NiMgAs (No. 216) by mBEEF -> volume of the conventional unit cell (12 atoms) 186.0 Å³
VMoCl6 (No. 148) by DFT-HSE06 -> volume of the conventional unit cell (hexagonal axes) 534.4 Å³, number of formula units Z 3
BaCu2Si (P63/mmc) by DFT-HSE06 -> volume of the conventional unit cell 173.3 Å³, number of atoms in the cell 8
Mg2ZnCd2S5 (Imm2) by DFT-PBEsol -> volume of the conventional unit cell (20 atoms) 452.8 Å³
Sr5VCr4O14 (No. 164) by PBE+U -> volume of the conventional unit cell (24 atoms) 325.7 Å³
NaMnFeAs2 (No. 67) by SevenNet-0 (machine-learned potential) -> volume of the conventional unit cell (Z = 4) 363.6 Å³
Nd2Ti2O7 (No. 2) by DFT-r2SCAN -> volume of the conventional unit cell 545.2 Å³, number of atoms in the cell 44
In3Zn (Pm-3m) by PET-OMAD-S (machine-learned potential) -> volume of the conventional unit cell (4 atoms) 91.91 Å³, volume per atom 22.98 Å³
Ag3WAsSe3 (No. 160) by r2SCAN+rVV10 -> volume of the conventional unit cell (hexagonal axes) 668.6 Å³, number of atoms in the cell 24
La3Fe2Ge2 (Immm) by HSE03+SOC -> volume of the conventional unit cell (14 atoms) 325.4 Å³
tetragonal BiOCl by r2SCAN+rVV10 -> volume of the conventional unit cell (6 atoms) 111.4 Å³
Hf2C (No. 164) by DFT-HSE06 -> volume of the conventional unit cell (3 atoms) 49.68 Å³
Cd2BiBr (No. 33) by r2SCAN+rVV10 -> volume of the conventional unit cell 557.8 Å³, number of atoms in the cell 16
Cs2GeClBr3 (Immm) by GAM -> volume of the conventional unit cell 563.5 Å³, number of atoms in the cell 14, volume per atom 40.25 Å³
tetragonal SnP by PET-MAD-S 1.6 (machine-learned potential) -> volume of the conventional unit cell 89.47 Å³, number of atoms in the cell 4
Mo7N6 (No. 166) by DFT-r2SCAN -> volume of the conventional unit cell (hexagonal axes) 407.5 Å³, number of formula units Z 3
brucite MgH2O2 (P-3m1) by r2SCAN+D3(BJ) -> volume of the conventional unit cell (Z = 1) 38.51 Å³
Ca(OH)Cl·4H2O (No. 2) by r2SCAN+rVV10 -> volume of the conventional unit cell 289.9 Å³, number of atoms in the cell 32
Si3Ge3N8 (C2) by DFT-PBEsol -> volume of the conventional unit cell (28 atoms) 292.0 Å³, volume per atom 10.43 Å³
Ta2WMoN4 (No. 156) by DFT-r2SCAN -> volume of the conventional unit cell 83.71 Å³, number of formula units Z 1, volume per atom 10.46 Å³
YSc2Ga2N5 (No. 166) by DFT-PBE -> volume of the conventional unit cell (hexagonal axes, Z = 3) 345.4 Å³, volume per atom 11.51 Å³
LiNiBO3 (No. 15) by r2SCAN+U -> volume of the conventional unit cell 446.9 Å³, number of atoms in the cell 48
MgSiN2 (No. 166) by DFT (LDA) -> volume of the conventional unit cell (hexagonal axes, Z = 3) 98.66 Å³
Ir3RuO8 (No. 148) by DFT-PBEsol -> volume of the conventional unit cell (hexagonal axes, 36 atoms) 344.8 Å³